We ran r2SCAN+rVV10 on melt-quenched amorphous Si0.54B0.23Ca0.18Al0.05O1.68 (remark: a learned potential made the glass) and found that its specific heat capacity in the harmonic approximation at 500 K is 0.987 J/(g K) and its specific heat capacity in the harmonic approximation at 600 K is 1.05 J/(g K).

When melt-quenched amorphous Ge0.05Te0.47S0.48 is calculated with r2SCAN+rVV10 (remark: a learned potential made the glass), the specific heat capacity in the harmonic approximation at 500 K is 0.308 J/(g K) and the specific heat capacity in the harmonic approximation at 600 K is 0.310 J/(g K).

We ran r2SCAN+rVV10 on melt-quenched amorphous In0.64Sn0.18Zn0.13Si0.05O1.55 (remark: a learned potential made the glass) and found that its specific heat capacity in the harmonic approximation at 100 K is 0.170 J/(g K), its specific heat capacity in the harmonic approximation at 150 K is 0.248 J/(g K), its specific heat capacity in the harmonic approximation at 200 K is 0.307 J/(g K), its specific heat capacity in the harmonic approximation at 250 K is 0.350 J/(g K), its specific heat capacity in the harmonic approximation at 300 K is 0.382 J/(g K) and its specific heat capacity in the harmonic approximation at 400 K is 0.421 J/(g K).

We ran r2SCAN+rVV10 on melt-quenched amorphous Se43Ge32S25 (remark: a learned potential made the glass) and found that its specific heat capacity in the harmonic approximation at 100 K is 0.229 J/(g K), its specific heat capacity in the harmonic approximation at 150 K is 0.287 J/(g K), its specific heat capacity in the harmonic approximation at 200 K is 0.320 J/(g K), its specific heat capacity in the harmonic approximation at 250 K is 0.339 J/(g K), its specific heat capacity in the harmonic approximation at 300 K is 0.351 J/(g K) and its specific heat capacity in the harmonic approximation at 400 K is 0.364 J/(g K).

We ran r2SCAN+rVV10 on amorphous Sb31As13Se56 (remark: a learned potential made the glass) and found that its specific heat capacity in the harmonic approximation at 500 K is 0.268 J/(g K) and its specific heat capacity in the harmonic approximation at 600 K is 0.269 J/(g K).

We ran r²SCAN on amorphous Fe76B12Co12 (remark: a learned potential made the glass) and found that its specific heat capacity in the harmonic approximation at 100 K is 0.237 J/(g K), its specific heat capacity in the harmonic approximation at 150 K is 0.331 J/(g K), its specific heat capacity in the harmonic approximation at 200 K is 0.384 J/(g K), its specific heat capacity in the harmonic approximation at 250 K is 0.415 J/(g K), its specific heat capacity in the harmonic approximation at 300 K is 0.435 J/(g K) and its specific heat capacity in the harmonic approximation at 400 K is 0.457 J/(g K).

We ran r2SCAN+rVV10 on melt-quenched amorphous Zn0.65In0.25Ga0.1O1.18 (remark: a learned potential made the glass) and found that its specific heat capacity in the harmonic approximation at 100 K is 0.211 J/(g K), its specific heat capacity in the harmonic approximation at 150 K is 0.299 J/(g K), its specific heat capacity in the harmonic approximation at 200 K is 0.366 J/(g K), its specific heat capacity in the harmonic approximation at 250 K is 0.413 J/(g K), its specific heat capacity in the harmonic approximation at 300 K is 0.447 J/(g K) and its specific heat capacity in the harmonic approximation at 400 K is 0.489 J/(g K).

We ran r2SCAN+rVV10 on melt-quenched amorphous Al0.59Ge0.41O1.705 (remark: a learned potential made the glass) and found that its specific heat capacity in the harmonic approximation at 100 K is 0.213 J/(g K), its specific heat capacity in the harmonic approximation at 150 K is 0.345 J/(g K), its specific heat capacity in the harmonic approximation at 200 K is 0.457 J/(g K), its specific heat capacity in the harmonic approximation at 250 K is 0.548 J/(g K), its specific heat capacity in the harmonic approximation at 300 K is 0.619 J/(g K) and its specific heat capacity in the harmonic approximation at 400 K is 0.719 J/(g K).

When melt-quenched amorphous PbO–Ga2O3 (75 mol% PbO, 25 mol% Ga2O3) is calculated with r2SCAN+rVV10 (remark: a learned potential made the glass), the specific heat capacity in the harmonic approximation at 100 K is 0.148 J/(g K), the specific heat capacity in the harmonic approximation at 150 K is 0.192 J/(g K), the specific heat capacity in the harmonic approximation at 200 K is 0.224 J/(g K), the specific heat capacity in the harmonic approximation at 250 K is 0.247 J/(g K), the specific heat capacity in the harmonic approximation at 300 K is 0.264 J/(g K) and the specific heat capacity in the harmonic approximation at 400 K is 0.284 J/(g K).

When melt-quenched amorphous Sn0.12Ge0.35S0.53 is calculated with r2SCAN+rVV10 (remark: a learned potential made the glass), the specific heat capacity in the harmonic approximation at 500 K is 0.426 J/(g K) and the specific heat capacity in the harmonic approximation at 600 K is 0.430 J/(g K).

When a-Zr0.76Fe0.24 is calculated with r²SCAN (remark: a learned potential made the glass), the specific heat capacity in the harmonic approximation at 100 K is 0.220 J/(g K), the specific heat capacity in the harmonic approximation at 150 K is 0.260 J/(g K), the specific heat capacity in the harmonic approximation at 200 K is 0.277 J/(g K), the specific heat capacity in the harmonic approximation at 250 K is 0.285 J/(g K), the specific heat capacity in the harmonic approximation at 300 K is 0.290 J/(g K) and the specific heat capacity in the harmonic approximation at 400 K is 0.295 J/(g K).

We ran r2SCAN+rVV10 on melt-quenched amorphous Ge0.24Sb0.38Se0.38 (remark: a learned potential made the glass) and found that its specific heat capacity in the harmonic approximation at 100 K is 0.198 J/(g K), its specific heat capacity in the harmonic approximation at 150 K is 0.230 J/(g K), its specific heat capacity in the harmonic approximation at 200 K is 0.244 J/(g K), its specific heat capacity in the harmonic approximation at 250 K is 0.251 J/(g K), its specific heat capacity in the harmonic approximation at 300 K is 0.256 J/(g K) and its specific heat capacity in the harmonic approximation at 400 K is 0.260 J/(g K).

When melt-quenched amorphous Hf0.77Si0.09Zr0.09Ta0.05O2.02 is calculated with r2SCAN+rVV10 (remark: a learned potential made the glass), the specific heat capacity in the harmonic approximation at 100 K is 0.122 J/(g K), the specific heat capacity in the harmonic approximation at 150 K is 0.182 J/(g K), the specific heat capacity in the harmonic approximation at 200 K is 0.230 J/(g K), the specific heat capacity in the harmonic approximation at 250 K is 0.267 J/(g K), the specific heat capacity in the harmonic approximation at 300 K is 0.294 J/(g K) and the specific heat capacity in the harmonic approximation at 400 K is 0.330 J/(g K).

When melt-quenched amorphous Si0.5B0.21La0.17Sr0.12O1.69 is calculated with r2SCAN+rVV10 (remark: a learned potential made the glass), the specific heat capacity in the harmonic approximation at 100 K is 0.235 J/(g K), the specific heat capacity in the harmonic approximation at 150 K is 0.341 J/(g K), the specific heat capacity in the harmonic approximation at 200 K is 0.426 J/(g K), the specific heat capacity in the harmonic approximation at 250 K is 0.495 J/(g K), the specific heat capacity in the harmonic approximation at 300 K is 0.553 J/(g K) and the specific heat capacity in the harmonic approximation at 400 K is 0.640 J/(g K).

We ran r2SCAN+rVV10 on melt-quenched amorphous Si0.93O0.07 (2.376 g/cm3) (remark: a learned potential made the glass) and found that its specific heat capacity in the harmonic approximation at 500 K is 0.834 J/(g K) and its specific heat capacity in the harmonic approximation at 600 K is 0.857 J/(g K).

When melt-quenched amorphous As0.38Se0.62 is calculated with r2SCAN+rVV10 (remark: a learned potential made the glass), the specific heat capacity in the harmonic approximation at 500 K is 0.316 J/(g K) and the specific heat capacity in the harmonic approximation at 600 K is 0.318 J/(g K).

We ran r²SCAN on a-Fe0.66Co0.19P0.15 (remark: a learned potential made the glass) and found that its specific heat capacity in the harmonic approximation at 500 K is 0.457 J/(g K) and its specific heat capacity in the harmonic approximation at 600 K is 0.462 J/(g K).

We ran r2SCAN+rVV10 on melt-quenched amorphous silicon boron aluminum oxynitride (B/(Si+B+Al) = 0.31, Al/(Si+B+Al) = 0.07, N/(N+O) = 0.62) (remark: a learned potential made the glass) and found that its specific heat capacity in the harmonic approximation at 500 K is 1.03 J/(g K) and its specific heat capacity in the harmonic approximation at 600 K is 1.11 J/(g K).

We ran r2SCAN+rVV10 on melt-quenched amorphous Hf0.51Al0.34Si0.15O1.83 (remark: a learned potential made the glass) and found that its specific heat capacity in the harmonic approximation at 100 K is 0.137 J/(g K), its specific heat capacity in the harmonic approximation at 150 K is 0.214 J/(g K), its specific heat capacity in the harmonic approximation at 200 K is 0.278 J/(g K), its specific heat capacity in the harmonic approximation at 250 K is 0.328 J/(g K), its specific heat capacity in the harmonic approximation at 300 K is 0.367 J/(g K) and its specific heat capacity in the harmonic approximation at 400 K is 0.420 J/(g K).

We ran r2SCAN+rVV10 on melt-quenched amorphous Hf0.52Zr0.31Si0.17O2 (remark: a learned potential made the glass) and found that its specific heat capacity in the harmonic approximation at 100 K is 0.140 J/(g K), its specific heat capacity in the harmonic approximation at 150 K is 0.212 J/(g K), its specific heat capacity in the harmonic approximation at 200 K is 0.269 J/(g K), its specific heat capacity in the harmonic approximation at 250 K is 0.313 J/(g K), its specific heat capacity in the harmonic approximation at 300 K is 0.346 J/(g K) and its specific heat capacity in the harmonic approximation at 400 K is 0.389 J/(g K).

When melt-quenched amorphous C-Si-H-N (16 at.% Si, 14 at.% H and 7 at.% N, balance C, 2.438 g/cm3) is calculated with r2SCAN+rVV10 (remark: a learned potential made the glass), the specific heat capacity in the harmonic approximation at 500 K is 1.20 J/(g K) and the specific heat capacity in the harmonic approximation at 600 K is 1.34 J/(g K).

We ran r2SCAN+rVV10 on melt-quenched amorphous Hf0.71Al0.19Zr0.1O1.905 (remark: a learned potential made the glass) and found that its specific heat capacity in the harmonic approximation at 500 K is 0.372 J/(g K) and its specific heat capacity in the harmonic approximation at 600 K is 0.386 J/(g K).

When a-W–C (70 at.% W and 30 at.% C) is calculated with r²SCAN (remark: a learned potential made the glass), the specific heat capacity in the harmonic approximation at 100 K is 0.0963 J/(g K), the specific heat capacity in the harmonic approximation at 150 K is 0.121 J/(g K), the specific heat capacity in the harmonic approximation at 200 K is 0.137 J/(g K), the specific heat capacity in the harmonic approximation at 250 K is 0.149 J/(g K), the specific heat capacity in the harmonic approximation at 300 K is 0.157 J/(g K) and the specific heat capacity in the harmonic approximation at 400 K is 0.168 J/(g K).

When amorphous Ge30As7S35Te28 is calculated with r2SCAN+rVV10 (remark: a learned potential made the glass), the specific heat capacity in the harmonic approximation at 500 K is 0.327 J/(g K) and the specific heat capacity in the harmonic approximation at 600 K is 0.330 J/(g K).